DFT results

Within rev-vdW-DF2, AgIn2SbTe2 (I-4m2) is found to have a formation energy per atom of -0.22 eV atom⁻¹.
Within r²SCAN+U, CsCeMnO3 (Cmcm) is found to have a Pugh's ratio B/G of 2.66, a compressional wave velocity of 3.59 km/s, a v_t of 1.79 km/s, an average speed of sound of 2.01 km/s, a Debye temperature of 220 K and a theoretical minimum κ_L of 0.54 W/mK.
Within DFT-r2SCAN, Hf₄V₃Mn₅ (Amm2, #38) is found to have an average atomic basin volume of hafnium from Bader analysis of 15.7 Å^3, an average atomic basin volume of vanadium from Bader analysis of 14.3 Å^3 and an average atomic basin volume of manganese from Bader analysis of 16.6 Å^3.
Within PBE0, La on Zr's site next to a vacancy of O in ZrSiO4 (I41/amd) is found to have an E(2+/+) - E_VBM of 0.51 eV, an E(+/−) - E_VBM of 4.07 eV and an E(−/2−) - E_VBM of 6.63 eV.